First-principles data

Formula, Space group, Method, Unit cell volume [Å³], Number of atoms in the cell
SmMgIn, "P6̄2m, hexagonal", r2SCAN, 237.3, 9